DFT results

Formula; Space group; Case; Method; Remark; Result
HfTiO4; Cmmm; electrons; HSE06 + spin-orbit coupling; -; "Seebeck coefficient at 900 K (doping 1e+18 per cm³) -797 μV/K; Seebeck coefficient at 900 K (doping 1e+19 per cm³) -598 μV/K; Seebeck coefficient at 900 K (doping 1e+20 per cm³) -402 μV/K; Seebeck coefficient at 900 K (doping 1e+21 per cm³) -213 μV/K"
Y2InS; P63/mmc; -; r2SCAN; -; "density 5.34 g/cm³; energy above competing phases 40 meV/atom; cohesive energy 4.81 eV/atom; states at Fermi level 0.50 per eV per atom"
CaPt2Al; P63/mmc; -; r2SCAN; -; "field gradient Vzz (Ca) -2.40 ×10²¹ V/m²; field gradient's asymmetry (Ca) 0.00; quadrupole coupling size (Ca) 2.37 MHz; highest NQR line (Ca) 0.508 MHz; field gradient Vzz (Al) 3.40 ×10²¹ V/m²; field gradient's asymmetry (Al) 0.00"
In4Ga2Se5S; P3m1; external pressure of 6 GPa; HSE06+D3; -; change in volume -14.05 %
C9H10N4S2; P-1; Si_N, 2i, frac. coords. 0.28 0.49 0.97, atomic μ fixed by the host's decomposition phases; r2SCAN+rVV10 with HSE06 band edges; -; formation energy with Fermi level in mid gap 5.75 eV
Zr2TiMo3N6; P312; neutral Zr-on-Mo antisite (site 1 of 3), 36-atom cell, from the pure elements; PET-OMat-S (machine-learned potential); -; formation energy -1.95 eV
BaGaN(20-1); C2/m; top layer Ba, then Ba; r2SCAN; -; work function 2.25 eV
SrZr0.875Hf0.125O3; I4/mcm; random alloy; r2SCAN; The cell didn't keep the structure that is given, since the atoms of one kind of site moved 0.37 Å together, so its values are those of a distorted form; "mean lengths of the given structures bonds (Hf–O) 2.08 Å; mean lengths of the given structures bonds (Zr–O) 2.10 Å"
Pmn21 Cu2HgSiS4(010) contacted by R-3m PtCoO2(0001); -; -; r2SCAN+rVV10 with HSE06 band edges; this method failed a lab check: a barrier's change between two metals on one substrate; "electron barrier 0.83 eV; hole barrier 0.81 eV"
ScNi2Sb; P63/mmc; -; r2SCAN; -; "mean Bader basin volume (Sc) 10.7 Å³; mean Bader basin volume (Ni) 15.0 Å³; mean Bader basin volume (Sb) 22.1 Å³"
In2GaAs3; I-4m2; -; r2SCAN+rVV10; -; "mean phonon frequency (In) 125 cm-1; mean phonon frequency (Ga) 163 cm-1; mean phonon frequency (As) 177 cm-1"
Ca3MgHfSi3O12; Ia-3; -; r2SCAN+U, at the ground state's structure; -; estimated depth of Ce³⁺'s 5d level below the conduction band 1.08 eV
Mn2FePd8; C2/m; -; r2SCAN; -; "shear modulus 59.2 GPa; Young's modulus 159 GPa; Poisson ratio 0.34; density 10.4 g/cm³; hydrostatic bulk modulus 165 GPa; universal anisotropy index 1.2"
BaSr7MnTi7O24; R3m; -; r2SCAN; -; net magnetic moment 0.00 μB per atom
NbCoAl5; P4/mmm; -; r2SCAN; -; "unscreened plasma energy of free electrons 4.89 eV; least unscreened plasma energy over polarisations 3.82 eV; lowest plasmon 17.60 eV; sunlight absorbed by an opaque piece 46 %; daylight through a 10 nm film 29 %; width of hyperbolic range 0.00 eV"
Heusler Cu2ZrAl; -; -; r2SCAN; metallic, and in good metals electrons carry most of the heat; "electronic thermal conductivity by Wiedemann Franz at 300 K 44 W/(m K); bulk over shear modulus 2.55; longitudinal sound speed 5.61 km/s; transverse sound speed 2.85 km/s; mean sound speed 3.19 km/s; Debye temperature 386 K; minimum lattice thermal conductivity 1.0 W/(m K)"
cubic perovskite BaMoO3; -; uniaxial [001] strain of +1%; HSE06; -; volume 13.0 Å³ per atom
ordered YTe0.5Se0.5; R3m; uniaxial [11-20] strain of +1.5%; PBEsol; -; volume 25.6 Å³ per atom
TbHoZn2As2O2; P4mm; -; r2SCAN; -; volume 17.1 Å³ per atom
Dy2NiRuO6; P21/c; -; r2SCAN; 4f moments left out; net magnetic moment 0.00 μB per atom
ordered CuCNSe0.5S0.5; Pm; -; HLE16; -; calculated smallest direct gap 3.036 eV
SrCdB2O5; C2/c; -; r2SCAN; -; static dielectric constant 8.9
ordered Cs0.625K0.375Cl; R-3m; -; r2SCAN+rVV10; -; "electron mass (in the ab plane) 0.44 m_e; electron mass (along c) 0.46 m_e"
ordered Ba0.2Ca0.8Te; C2/m; -; r2SCAN+rVV10; without LO-TO splitting; highest zone-center phonon frequency 199 cm⁻¹
Mg2Co3CrS8; R-3m; at T = 600 K; r2SCAN; -; "frequency below which heat is carried (50%) 66 cm-1; frequency below which heat is carried (90%) 186 cm-1"
Ba3Sn4Ge2; Pnma; (010) surface; r2SCAN; -; surface energy 0.42 J/m²
BaCo4InO7; P1; -; r2SCAN+U; -; "hole mass (at 7° from b) 3.0 m_e; hole mass (at 21° from the normal to the bc plane) 4.8 m_e; hole mass (at 19° from the normal to the ab plane) 7.8 m_e"
Tl2EuP2S7; P-1; -; r2SCAN+rVV10; -; volume 24.8 Å³ per atom
ordered Cd0.5Zn0.5Te(11-20); P3m1; top layer CdZnTe2, then CdZnTe2, from the bulk band edges; r2SCAN+rVV10; -; surface ionization energy 5.27 eV
Mg4MnAu5; P4/mmm; -; r2SCAN; -; "log moment slope with log volume 0.23; hydrostatic bulk modulus 96.9 GPa"
ordered Ga0.25In0.75As; P2/m; external pressure of 3 GPa; PET-OMAD-S (machine-learned potential); without LO-TO splitting; highest zone-center phonon frequency 203 cm⁻¹
Ag(111)/thortveitite-type Y2Si2O7(111) interface; -; -; r2SCAN+rVV10; this method failed a lab check: a work of adhesion's change between two substrates; "work of separation 0.670 J/m²; work of adhesion (at most twice the metal's surface energy) 0.667 J/m²; contact angle 118 degrees"